Formula  Symmetry  Theory  Calculated self-trapped electron level above the VBM (any SOC correction included in the gap) [eV]
BiF7Sb  P1, no. 1  derived from HSE06, and from the study of self-trapping (r2SCAN, with the carrier's self-interaction removed), with any spin-orbit correction  1.01